Calculated properties

* LiCuAl2S4 [I-4]: r²SCAN ΔHf -1.2 eV atom⁻¹
* Sn2S [P63/mmc]: r²SCAN-L ΔHf -0.1 eV atom⁻¹
* potassium titanium antimonide (KTiSb) [#129]: r²SCAN ΔHf -0.5 eV atom⁻¹
* Cs2InCrI2Cl4 [#139]: r²SCAN ΔHf -1.6 eV atom⁻¹
* NiRh3Al5O [P-4m2]: PBEsol ΔHf -1.2 eV atom⁻¹
* iron nickel iridium silicide (Fe4NiIrSi2) [#115]: r²SCAN ΔHf -0.3 eV atom⁻¹
* RuCo2Ni intermetallic [#8]: BLYP (remark: doubtful: it includes the strain energy of another functional's geometry) ΔHf 0.2 eV atom⁻¹
* CaHf2Pd9 [P4/mmm]: r²SCAN ΔHf -0.8 eV atom⁻¹